With PBEsol, we obtain for Ga5InP6 (space group R3) a unit cell volume (hexagonal axes, Z = 3) of 752.6 Å³.
With HISS, we obtain for O4SbTa (space group I41/a) a unit cell volume (24 atoms) of 299.6 Å³.
Calculations on TaGa (space group P21/m) with r2SCAN yield a unit cell volume of 64.70 Å³, a number of formula units Z of 2 and a volume per atom of 16.17 Å³.
Calculations on InScSe2 (space group I4/mcm) with LDA yield a unit cell volume of 399.8 Å³ and a number of formula units Z of 4.
With PBE, we obtain for brunogeierite (Fe2GeO4) a unit cell volume (Z = 8) of 602.4 Å³.
Calculations on Al3Mg2Rh (space group R-3m) with PBEsol yield a unit cell volume (hexagonal axes, 18 atoms) of 299.0 Å³ and a volume per atom of 16.61 Å³.
Calculations on Si6Ta2W (space group C222) with PBE yield a unit cell volume of 258.4 Å³ and a number of atoms in the cell of 18.
Calculations on InNaP2Rb2 (space group Ibam) with r2SCAN+rVV10 yield a unit cell volume of 686.9 Å³, a number of formula units Z of 4 and a volume per atom of 28.62 Å³.